[RPBE] K7GeO4(PO4) (space group P21), compare: mixture: band gap in RPBE = 2.72 eV